Computed values

crystal	space group	functional	unit cell volume (48 atoms) [Å³]	volume per atom [Å³]
Fr2Na6Te3Se	#42	PET-MAD-S 1.6 (machine-learned potential)	1823	37.97